DFT results

According to r²SCAN, ScGa<sub>2</sub> in contact with AlGaSb<sub>2</sub>(001) has an interface energy per unit area of 0.55 J m⁻².

According to r²SCAN+rVV10, KPrTe2 [R-3m] (at 300 K) has a phonon frequency below which 50% of the heat is carried for a grain size of 100 nm of 53 cm^-1 and a phonon frequency below which 90% of the heat is carried for a grain size of 100 nm of 107 cm^-1.